Calculated properties

compound & space group & functional & hole effective mass along the a axis [m0] & effective mass of holes in the b direction [m0] & c-axis hole mass m$_h$,c [m0] \\
\hline
MoUIn$_2$O$_8$ & Cmmm & r²SCAN+U & 4.1 & 6.3 & 8.1 \\